Computed values

AgH4C2N3Se2 [P21/c]; rVV10; mean distance between the Se site and its first-shell neighbors 1.873 Å